First-principles data

HSE06 + SOC predicts that Al0.125Ga0.875As0.8125P0.1875/AlP on GaP(001) has a CBO (AlP relative to Al0.125Ga0.875As0.8125P0.1875) of -0.564 eV, a VBO (Al0.125Ga0.875As0.8125P0.1875 relative to AlP) of 1.140 eV, a theoretical energy gap of Al0.125Ga0.875As0.8125P0.1875 of 1.628 eV and a theoretical energy gap of AlP of 2.204 eV.

a dielectric-dependent hybrid + SOC predicts that the Ba0.5Pb0.5HfO3/LaScO3 interface (substrate: Ba0.5Pb0.5HfO3(001)) (remark: this method failed a lab check: barrier for electrons) has a CBO (LaScO3 relative to Ba0.5Pb0.5HfO3) of 1.217 eV.

HSE06 + SOC predicts that InAs/In0.3125Al0.6875P0.3125Sb0.6875 on InP(001) has a CBO (In0.3125Al0.6875P0.3125Sb0.6875 relative to InAs) of 1.10 eV, a VBO (InAs relative to In0.3125Al0.6875P0.3125Sb0.6875) of -0.246 eV, a theoretical energy gap of InAs of 0.319 eV and a theoretical energy gap of In0.3125Al0.6875P0.3125Sb0.6875 of 1.17 eV.

HSE06 + SOC predicts that Cd0.25Mg0.75Se/MgS0.25Se0.75 on InP(001) has a CBO (MgS0.25Se0.75 relative to Cd0.25Mg0.75Se) of 0.411 eV, a VBO (Cd0.25Mg0.75Se relative to MgS0.25Se0.75) of 0.358 eV, a theoretical energy gap of Cd0.25Mg0.75Se of 2.855 eV and a theoretical energy gap of MgS0.25Se0.75 of 3.623 eV.

HSE06 + SOC predicts that the In0.875Ga0.125As/Al0.5Ga0.5As0.5625Sb0.4375 interface (substrate: In0.375Al0.625As(001)) has a CBO (Al0.5Ga0.5As0.5625Sb0.4375 relative to In0.875Ga0.125As) of 1.09 eV, a VBO (In0.875Ga0.125As relative to Al0.5Ga0.5As0.5625Sb0.4375) of -0.0428 eV, a theoretical energy gap of In0.875Ga0.125As of 0.376 eV and a theoretical energy gap of Al0.5Ga0.5As0.5625Sb0.4375 of 1.42 eV.

HSE06 + SOC predicts that the Al0.3125Ga0.6875N/Al0.1875Ga0.8125N interface (substrate: Al0.1875Ga0.8125N(0001)) has a CBO (Al0.1875Ga0.8125N relative to Al0.3125Ga0.6875N) of -0.157 eV, a theoretical energy gap of Al0.3125Ga0.6875N of 3.85 eV and a theoretical energy gap of Al0.1875Ga0.8125N of 3.60 eV.

HSE06 + SOC predicts that the Mg0.25Zn0.75O/ZnO interface (substrate: ZnO(0001)) has a CBO (ZnO relative to Mg0.25Zn0.75O) of -0.362 eV, a theoretical energy gap of Mg0.25Zn0.75O of 3.037 eV and a theoretical energy gap of ZnO of 2.472 eV.

HSE06 + SOC gives the In0.0625Al0.9375P/In0.125Al0.875As0.25P0.75 interface (substrate: In0.0625Al0.9375P(001)) a CBO (In0.125Al0.875As0.25P0.75 relative to In0.0625Al0.9375P) of 0.039 eV, a VBO (In0.0625Al0.9375P relative to In0.125Al0.875As0.25P0.75) of -0.279 eV, a theoretical energy gap of In0.0625Al0.9375P of 2.228 eV and a theoretical energy gap of In0.125Al0.875As0.25P0.75 of 1.987 eV.